Calculated properties

We ran r²SCAN on Rh$_2$SnAs (P2$_1$/m) and found that its elastic constant C$_{46}$ is 10.3 GPa.